Calculated properties

r2SCAN predicts that the (031) surface of thallium trifluoride (TlF3) (Pnma, #62) (outermost layer 0.5 F (out of 2 F), subsurface a half layer of F, 0.5 F (out of 2 F), a half layer of Tl, a half layer of Tl, 1.5 F (out of 2 F), a half layer of F, F, 1.5 F (out of 2 F) and Tl) has an out-of-plane displacement of outer fluorine atoms (positive away from the slab centre) of -0.09 Å.
r2SCAN gives DyPd2Si2 (103) (I4/mmm, #139) (outermost layer Pd, subsurface Si) an out-of-plane displacement of outer palladium atoms (positive away from the slab centre) of -0.27 Å.
r2SCAN predicts that tetragonal monostrontium ruthenate (101) (I4/mcm, #140) (outermost layer a half layer of Ru, subsurface O) has an out-of-plane displacement of outer ruthenium atoms (positive away from the slab centre) of -0.64 Å.
r²SCAN+U predicts that the (110) surface of iron cobaltite (Co2FeO4) (Imma, #74) (outermost layer a half layer of Co, subsurface CoFeO4) has an out-of-plane displacement of outer cobalt atoms (positive away from the slab centre) of -0.79 Å.
r²SCAN+rVV10 gives the (001) surface of Ge2AsTe4 (C2/m) (ending in Te over Ge) an out-of-plane displacement of outer tellurium atoms (positive away from the slab centre) of 0.25 Å.
r2SCAN gives Zr4ON (110) (I41md, #109) (outermost layer 2 Zr, subsurface ON) an out-of-plane displacement of outer zirconium atoms (positive away from the slab centre) of -0.30 Å.
r2SCAN gives Mg3Ta2O8 (110) (C2/c, #15) (outermost layer 2 O, subsurface Mg) an out-of-plane displacement of outer oxygen atoms (positive away from the slab centre) of -0.15 Å.
r²SCAN+rVV10 gives K3NbS4 (001) (Pnma, #62) (outermost layer S, subsurface 2 K) an out-of-plane displacement of outer sulfur atoms (positive away from the slab centre) of 0.08 Å.
r2SCAN predicts that HoNi2Ge2 (101) (I4/mmm, #139) (outermost layer a half layer of Ho, subsurface Ni) has an out-of-plane displacement of outer holmium atoms (positive away from the slab centre) of -0.40 Å.
r2SCAN predicts that the (010) surface of Ca5Zn4 (C2/m) (ending in Ca5Zn4 over Ca5Zn4) has an out-of-plane displacement of outer zinc atoms (positive away from the slab centre) of -0.24 Å.
r²SCAN+rVV10 gives Ba5P4 (010) (Pnma, #62) (outermost layer P, subsurface 2 Ba) an out-of-plane displacement of outer phosphorus atoms (positive away from the slab centre) of -0.20 Å.
r²SCAN+rVV10 predicts that the (001) surface of Ba7Al4Sb9 (Pmmn) (ending in Sb over Ba, Ba2Sb4, 2 Al and 2 Al) has an out-of-plane displacement of outer antimony atoms (positive away from the slab centre) of -0.51 Å.